Simulation summary

With r2SCAN+rVV10, we obtain for the I4/mcm W₅Si₃(101)/Pnna SnWO₄(010) interface a shortest film–substrate distance of 1.92 Å and a dipole potential step across the interface of 0.51 eV.

With r2SCAN+rVV10, we obtain for the Ibam Ti₆Ge₅(110)/Immm Na₂PtO₂(011) interface a shortest film–substrate distance of 2.03 Å and a dipole potential step across the interface of 3.62 eV.

With r2SCAN+rVV10, we obtain for Cmcm VB(010) on Ia-3 Dy2O3(110) a shortest film–substrate distance of 1.82 Å and a dipole potential step across the interface of 2.53 eV.

With r2SCAN+rVV10, we obtain for the Fd-3m LaNi₂(111)/Pnma CoB(001) interface a shortest film–substrate distance of 2.04 Å.

Calculations on Pm-3m MgAg(111) on Fm-3m ZrO2(111) with r2SCAN+rVV10 yield a shortest film–substrate distance of 1.99 Å and a dipole potential step across the interface of 0.30 eV.

Calculations on I-4 Cu2ZnSnS4(100) on F-43m BeTe(100) with r2SCAN+rVV10 yield a shortest film–substrate distance of 2.23 Å.

With r2SCAN+rVV10, we obtain for Im-3m Mo(110) on I-42d CuGaSe2(101) a shortest film–substrate distance of 2.55 Å and a dipole potential step across the interface of -0.404 eV.

Calculations on the Im-3m W(110)/Cc Cu₂SiSe₃(010) interface, fit 2 with r2SCAN+rVV10 yield a shortest film–substrate distance of 2.42 Å and a dipole potential step across the interface of 0.474 eV.

With r2SCAN+rVV10, we obtain for the I4₁md NbAs(001)/I-42m Zr₃GeO₈(001) interface a shortest film–substrate distance of 2.20 Å.

Calculations on the Fm-3m Rh₂P(100)/Fm-3m LaN(100) interface with r2SCAN+rVV10 yield a shortest film–substrate distance of 1.68 Å and a dipole potential step across the interface of 2.67 eV.

With r2SCAN+rVV10, we obtain for Fm-3m Rh(100) on 4H SiC(10-10) a shortest film–substrate distance of 2.00 Å and a dipole potential step across the interface of -0.0547 eV.

With r2SCAN+rVV10, we obtain for the Pn-3m SiC₂N₄(110)/I4/mmm Bi₂O₂Se(101) interface a shortest film–substrate distance of 2.55 Å.

Calculations on P42/mnm CrO2(100) on P21/c ZrO2(110) with r2SCAN+rVV10 yield a shortest film–substrate distance of 1.82 Å and a dipole potential step across the interface of 1.24 eV.

With r2SCAN+rVV10, we obtain for the P6₃/mmc Ti₂AlC(0001)/P-1 In₄Sn₃O₁₂(001) interface a shortest film–substrate distance of 1.98 Å and a dipole potential step across the interface of -0.209 eV.

Calculations on P63/mcm Sc5Si3(10-10) on P4/nmm NdSF(001) with r2SCAN+rVV10 yield a shortest film–substrate distance of 2.46 Å and a dipole potential step across the interface of -1.38 eV.

With r2SCAN+rVV10, we obtain for Fm-3m LaMg3(100) on Pa-3 PtP2(100) a shortest film–substrate distance of 2.59 Å and a dipole potential step across the interface of -2.34 eV.

With r2SCAN+rVV10, we obtain for the P2₁/c HfO₂(10-1)/P4₁2₁2 SiO₂(100) interface a shortest film–substrate distance of 1.63 Å and a dipole potential step across the interface of -5.48 eV.

With r2SCAN+rVV10, we obtain for the P6₃/mmc CuS(0001)/Cmcm Ta₃N₅(001) interface a shortest film–substrate distance of 1.96 Å and a dipole potential step across the interface of 1.80 eV.

With r2SCAN+rVV10, we obtain for Fd-3m La2Sn2O7(100) on P63mc GaN(11-20) a shortest film–substrate distance of 1.87 Å.

Calculations on the Fm-3m Au(110)/Pnma BaCu₂S₂(101) interface with r2SCAN+rVV10 yield a shortest film–substrate distance of 2.51 Å and a dipole potential step across the interface of 0.678 eV.

With r2SCAN+rVV10, we obtain for the Fm-3m TiC(100)/I4₁md NbAs(001) interface a shortest film–substrate distance of 2.12 Å.

Calculations on the P-43m Cu₃NbSe₄(100)/I-42m Cu₂CdGeSe₄(001) interface with r2SCAN+rVV10 yield a shortest film–substrate distance of 2.39 Å.

Calculations on the Pm-3n V₃Sn(110)/P-3m1 Ba₃MgNb₂O₉(11-20) interface with r2SCAN+rVV10 yield a shortest film–substrate distance of 1.96 Å and a dipole potential step across the interface of 0.76 eV.

Calculations on the P4/mmm CoPt(001)/F-43m ZnTe(100) interface with r2SCAN+rVV10 yield a shortest film–substrate distance of 2.51 Å and a dipole potential step across the interface of -0.55 eV.

With r2SCAN+rVV10, we obtain for the Fm-3m Ag(100)/Fm-3m NaCl(100) interface a shortest film–substrate distance of 2.88 Å and a dipole potential step across the interface of 0.990 eV.

With r2SCAN+rVV10, we obtain for the Im-3m Na(100)/Cmcm ZrSi₂(010) interface a shortest film–substrate distance of 2.87 Å and a ΔΦ (Na relative to ZrSi₂) of -2.79 eV.

Calculations on Pnma PtSi(011) on I41md NbP(001) with r2SCAN+rVV10 yield a shortest film–substrate distance of 2.51 Å.

Calculations on the C2/m TaAs₂(20-1)/P4₂/mnm FeF₂(110) interface with r2SCAN+rVV10 yield a shortest film–substrate distance of 2.21 Å and a dipole potential step across the interface of 0.725 eV.

With r2SCAN+rVV10, we obtain for Im-3m Cr(110) on P63/mmc MoSe2(0001) a shortest film–substrate distance of 2.44 Å and a dipole potential step across the interface of 0.321 eV.

Calculations on Fm-3m NdS(100) on I4/mmm Ba2HfS4(001) with r2SCAN+rVV10 yield a shortest film–substrate distance of 2.79 Å and a dipole potential step across the interface of -0.225 eV.

Calculations on the P6₃/mmc Ti₂AlC(0001)/F-43m InAs(110) interface with r2SCAN+rVV10 yield a shortest film–substrate distance of 2.46 Å and a dipole potential step across the interface of 0.58 eV.

Calculations on the Fm-3m YSe(100)/Fm-3m AgBr(100) interface with r2SCAN+rVV10 yield a shortest film–substrate distance of 2.87 Å and a dipole potential step across the interface of -1.16 eV.